DFT results

InAlPSb [#160]; revPBE+D3(BJ); cell volume (hexagonal axes) 253.6 Å³; number of atoms in the cell 12; volume per atom 21.14 Å³
pyrochlore In₂Si₂O₇; DFT-r2SCAN; cell volume (Z = 8) 838.8 Å³